Sc2In3AlN6 (P3m1); DFT-PBEsol; volume of the unit cell (12 atoms): 136.9 Å³
AgGaS2 (R-3m); PET-OMat-S (machine-learned potential); unit cell volume (hexagonal axes): 253.9 Å³; number of formula units Z: 3
ordered GaSb0.6As0.4 (C2); DFT-PBEsol; conventional cell volume (20 atoms): 521.4 Å³
Cu2MgSiTe3S (Cm); r²SCAN+rVV10; cell volume V: 397.6 Å³; number of atoms in the cell: 16; volume per atom: 24.85 Å³
Y3Sc2Ga2N7 (I4/mmm); PET-OMat-S+D3(BJ) (machine-learned potential); volume of the unit cell (28 atoms): 347.6 Å³
GaAl2N3 (Imm2); DFT-PBEsol; cell volume V: 129.2 Å³; number of atoms in the cell: 12
K2HgTe (Fm-3m); hybrid DFT (HSE06); volume of the unit cell: 588.1 Å³; number of formula units Z: 4; volume per atom: 36.75 Å³
HfNbTa2Ge2 (Cmcm); PET-MAD-S 1.6 (machine-learned potential); unit-cell volume (24 atoms): 423.3 Å³
Sn3Ge8C (P3m1); GFN1-xTB (tight binding); unit cell volume: 290.1 Å³; number of atoms in the cell: 12
lacunar spinel GaNb4Se8; DFT (r2SCAN); unit cell volume: 1155 Å³; number of formula units Z: 4
HfTaSi2 (R-3m); PET-OMat-S (machine-learned potential); unit-cell volume (hexagonal axes, 12 atoms): 216.4 Å³
Fe7Pb7F34 (C2/m); LDA+U (remark: not the ground state); cell volume V (96 atoms): 1251 Å³